{"formula": "MgSb2O6 (magnesium antimonate)", "sg": "P4_2/mnm, tetragonal", "case": "Sb 3d core level, reference: antimony, in space group 166", "xc": "DFT-r2SCAN", "E_B measured from E_VBM [eV]": 528.83, "core-level shift (CLS) [eV]": 0.63, "initial-state contribution to the core-level shift [eV]": -1.18, "BE shift due to core-hole screening [eV]": 1.81}
{"formula": "wurtzite InN", "sg": "P63mc", "case": "In 3d core level, reference: indium, in space group 139", "xc": "DFT-r2SCAN", "E_B measured from E_VBM [eV]": 442.74, "core-level shift (CLS) [eV]": -1.16, "initial-state contribution to the core-level shift [eV]": -1.98, "BE shift due to core-hole screening [eV]": 0.82}